Simulation summary

## La3ScO (space group Pm-3m, cubic)
PBEsol, quasi-harmonic to first order results
direction-averaged linear CTE at 300 K from PBEsol: 10.1 10⁻⁶/K
DFT-PBEsol average linear TEC in the range 300–1000 K: 11.0 10⁻⁶/K
thermodynamic Gruneisen parameter γ_th from PBEsol at T = 300 K: 1.17
PBEsol thermal pressure coefficient at 300 K: 1.83 MPa/K

## AlGe2Br4F3 (space group P-6m2, hexagonal)
rev-vdW-DF2 results
calculated E_gap: 0.0 eV

## Li2CrO3 (space group C2/m, monoclinic), u: 7.5, double counting: following, kelvin: 600
PBEsol+DMFT at 600 K with U = 7.5 eV, paramagnetic results
energy gap from paramagnetic DMFT: 0.0 eV
maximum single-axis long-lived local moment of the paramagnetic phase from DMFT: 2.0 Bohr magnetons
max. local √⟨m_z²⟩ (DMFT): 2.31 Bohr magnetons

## alpha-SnO (space group P4/nmm), sheet, 4 layers
PBE+D3(BJ) results
cleavage energy: 0.6 J m⁻²

## thortveitite-type Mg2P2O7
hybrid DFT (HSE06) results
calculated direct gap E_g^dir: 7.76 eV
mass density: 3.14 g cm⁻³
energy above the lowest-energy combination of other phases: 6 meV/atom
experiment: Mg2P2O7 (monoclinic, P21/c): density 3.058 g/cm³

## MgGeTeO6 (space group P-31c, trigonal)
r²SCAN+rVV10 results
formation energy per atom: -1.9 eV per atom

## La3Au3Sb4 (space group I-43d, cubic), temperature: 300, doping: 20
DFT (r2SCAN) results
electron m*_cond at n = 10²⁰ cm⁻³ and 300 K: 0.38 m₀
Fermi surface complexity factor at 300 K for an electron concentration of 10²⁰ cm⁻³: 4.2
peak thermoelectric power factor (PF) for electrons along the most favorable axis at 300 K with a constant relaxation time of 10 fs: 12.4 μW/(cm K²)
p-type conductivity mass at 300 K and a doping level of 10²⁰ cm⁻³: 1.20 m₀
p-type N_v*K* at 300 K and a carrier density of 10²⁰ cm⁻³: 2.6
p-type PF_max (best axis, 300 K, τ = 10 fs): 11.3 μW/(cm K²)

## cubic BAs (space group F-43m, cubic), +4.5% strain applied along the [111] axis
GW (G0W0 from PBEsol) results
calculated E_gap: 1.6 eV
experiment: unstrained BAs (zincblende, F-43m): band gap 1.82 eV

## CeNiPt4 (space group P-6m2, hexagonal)
DFT (r2SCAN) results
formation energy per atom: -0.7 eV per atom

## Rb2ZrO3 (space group Cmcm, orthorhombic)
r²SCAN+rVV10 results
magnetic moment per atom: 0.0 μB per atom

## AgAlS2 (space group P-4m2)
r²SCAN+rVV10 results
electron density-of-states effective mass: 0.25 m₀
lightest principal electron mass: 0.24 m₀
effective electron mass m_n* in the direction of largest mass: 0.30 m₀
energy separation to the next conduction band at the CBM: 1.26 eV
m*_DOS,h: 3.25 m₀
minimum eigenvalue of the hole effective-mass tensor: 1.22 m₀

## GdPt2Cd5 (space group Pmmn, orthorhombic)
DFT (r2SCAN) results
largest local moment: 7.06 Bohr magnetons
J_s: 0.00 T
abs((N_↑ − N_↓)/(N_↑ + N_↓)) at E_F: 0.0 %
lowest energy among non-FM spin configurations, referenced to FM: -9 meV per magnetic atom